DFT results

compound	space group	system	functional	remark	result
wurtzite BeS	P63mc	temperature: 300	HSE	-	phonon thermal conductivity in the direction of highest conductivity at 300 K from HSE06 Boltzmann transport calculations 136.39 W/mK; Tr(κ_L)/3 of the isotope-pure crystal at 300 K from the phonon Boltzmann equation with HSE06 144.01 W/mK; relative weight of the four-phonon channel in the scattering of phonons that carry heat, from HSE06-based Boltzmann transport at 300 K 4.8 %; MFP below which phonons contribute 50% of κ_lat at 300 K (HSE06, BTE) 189.5 nm; lattice contribution to the a-axis thermal conductivity at 300 K (HSE06 + BTE) 136.39 W/mK; HSE06 phonon thermal conductivity in the b direction at 300 K from Boltzmann transport theory 136.39 W/mK
Zn2SeS	No. 33	-	r²SCAN	-	bulk modulus 71 GPa
Mn2InC	No. 194	double counting: fixed, bands: pbesol, kelvin: 600	PBEsol+DMFT at 600 K with a fixed double counting, paramagnetic	-	DMFT gap in the paramagnetic phase 0.0 eV; m*/m_band (DMFT) 4.19; Sommerfeld coefficient γ per formula unit from DMFT 75.7 mJ/(mol K²); DMFT persistent local moment 1.84 μ_B; instantaneous local moment (DFT+DMFT) 2.58 μ_B
caesium astatide	No. 221	-	r²SCAN+rVV10	-	E above hull 0.0 meV atom⁻¹; mass per unit volume 5.70 g/cm^3; ΔE_f with SOC -1.505 eV/atom
FeInCr2O8	No. 12	-	r²SCAN+U	-	elastic constant C44 49.5 GPa; elastic constant C55 52.0 GPa; elastic constant C66 37.6 GPa; elastic constant C15 -4.4 GPa; elastic constant C25 3.6 GPa; elastic constant C35 5.2 GPa
MgSc2In	No. 225	-	LDA	-	ΔH_f -0.4 eV/atom
Ag2InGaSe2Te2	No. 5	biaxial ε_∥ = +2%, (001) plane	PET-OMAD-S+D3(BJ) (machine-learned potential)	-	E_strain 5.036 meV atom⁻¹; mean biaxial stress (tension positive) 1.480 GPa
Cu2InAlS4	No. 121	vacant indium site (VIn)	r²SCAN with HSE06 band edges	further charges may be stable	N_unpaired (q = +1) 0.00; N_unpaired (q = 0) 1; N_unpaired (q = -1) 0.00; N_unpaired (q = -2) 1; N_unpaired (q = -3) 0.00
ScV2B6(10-10) surface	No. 191	13.6 Å thick	r²SCAN+D3(BJ)-ATM	-	surface energy 4.3 J m⁻²
Sr2Si2Se5	No. 14	vacant silicon site (VSi), reduced coordinates (0.49, 0.02, 0.69), position 4e	r²SCAN+rVV10 with HSE06 band edges	further charges may be stable	N_unpaired (q = +2) 0.00; N_unpaired (q = 0) 0.00; N_unpaired (q = -1) 1; N_unpaired (q = -2) 0.00; N_unpaired (q = -3) 1; N_unpaired (q = -4) 0.00
Cu2MnSnTe3S	No. 8	-	r²SCAN+rVV10	-	net magnetization 0.0 μB/atom
Li7Cd2	No. 164	-	r²SCAN	-	ΔH_f -0.2 eV/atom
ScFeRu2B2	No. 187	-	r²SCAN	-	largest site-resolved magnetic moment 3.18 μ_B; magnetisation μ_0M 0.00 T; unsigned degree of spin polarisation at E_F 0.00 %; min(E_non-FM) − E_FM -99 meV per magnetic atom
CdSiP2	I-42d	O on P's site	HSE	further charges may be stable	trap level E_t − E_v (+/-) 1.73 eV; trap depth E_c − E_t (+/-) 0.28 eV
Ca2Mg2As2O	No. 139	-	r²SCAN	-	electron effective mass for density of states calculations 0.35 mₑ; 300 K effective density of conduction-band states N_C 5.3e+18 per cm³; splitting between the lowest and second-lowest conduction bands 0.89 eV; effective mass of a hole (m*_h) 0.57 mₑ; density of states effective mass of holes 1.7 mₑ; effective valence band density of states (300 K) 5.4e+19 per cm³
WPt5Cu4(110) surface	No. 123	3.9 Å thick	HSE	-	mean density of states in a window of roughly ±0.2 eV centred on E_F 0.645 states/eV per atom
RbCd4P2Bi	No. 166	-	SOGGA	-	mean density of states in a window of roughly ±0.2 eV centred on E_F 0.142 states/eV per atom
Na2ZnSiSe4	No. 121	-	GGA-PBEsol	-	directionally averaged hole effective mass (harmonic mean) 0.870 mₑ; shear modulus (VRH average) 15.40 GPa; polycrystalline Young's modulus (Hill) 39.77 GPa; C11 41.94 GPa; C12 29.61 GPa
LiCaBi	No. 62	calculated at 600 K	r²SCAN+rVV10	-	frequency ω at which the normalized cumulative κ_L reaches 50% 38 1/cm; frequency ω at which the normalized cumulative κ_L reaches 90% 71 1/cm
CuSb2	No. 58	-	HSE	-	mean density of states in a window of roughly ±0.2 eV centred on E_F 0.396 states/eV per atom
ZnInCl3	No. 9	-	r²SCAN with spin–orbit coupling	-	spin splitting ΔE_VB 0.00 meV; conduction-band spin splitting 130 meV; conduction-band spin-splitting constant α 0.90 eV Å
V2MoO8	No. 35	biaxial ε_∥ = -1%, (010) plane	r²SCAN	-	m_e* 1.04 mₑ
PbHfS3	No. 161	-	LDA	-	directionally averaged hole effective mass (harmonic mean) 0.587 mₑ
hexagonal close-packed rhenium	-	dilute Mn impurity	r²SCAN	it replaces Re	ΔH_sol (elemental solute reference) 0.42 eV; dissolution energy at saturation 0.47 eV; volume change -1.5 Å³ per solute atom; solute magnetic moment 3.0 μ_B